DFT results

formula, space group, observed, theory, remark, result
amorphous B40Mo31W19Ti10, -, -, r2SCAN, a learned potential made the glass, phonon contribution to the entropy at room temperature 2.67 k_B per atom; zero-point energy (ZPE) 61.0 meV per atom
RhHg2, P4/mmm, formation enthalpy = -13.6 kcal/mol (vapour pressure), r2SCAN, -, energy above the ground-state hull 9 meV per atom; cohesive energy of the solid 2.18 eV/atom; DOS at EF 0.31 per eV per atom; γ_bare 2.16 mJ/(mol K²); calculated density 13.14 g cm⁻³; DFT+SOC formation energy -0.092 eV/atom